- Sc2MgAu4Sn in R-3m: r2SCAN N(EF) with SOC 0.49 per eV per atom
- LaPt4Zn2Al in R-3m: r2SCAN N(EF) with SOC 0.45 per eV per atom, atomisation energy per atom including spin-orbit effects 4.74 eV atom⁻¹
- BaAu2ZnSn in I-4m2: r2SCAN N(EF) with SOC 0.44 per eV per atom
- CuNiPtS4 in Imma: r2SCAN N(EF) with SOC 0.24 per eV per atom, atomisation energy per atom including spin-orbit effects 4.08 eV atom⁻¹
- CsCl-type MnHg: r2SCAN N(EF) with SOC 0.40 per eV per atom
- Sc2CoPt in Fm-3m: r2SCAN N(EF) with SOC 0.32 per eV per atom, atomisation energy per atom including spin-orbit effects 5.30 eV atom⁻¹
- Ag3Bi2GeTe6 in C2/m: r2SCAN+rVV10 N(EF) with SOC 0.29 per eV per atom
- Sr6PtCu in P-31c: r2SCAN N(EF) with SOC 0.56 per eV per atom
- Ca2Pd2Sn in Fdd2: r2SCAN N(EF) with SOC 0.21 per eV per atom
- LaScW2C3 in Cm: r2SCAN N(EF) with SOC 0.22 per eV per atom, atomisation energy per atom including spin-orbit effects 6.83 eV atom⁻¹
- Y8CoAu2 in C2/m: r2SCAN N(EF) with SOC 0.68 per eV per atom
- Rb2KPu2O7 in I4/mmm: r2SCAN N(EF) with SOC 0.25 per eV per atom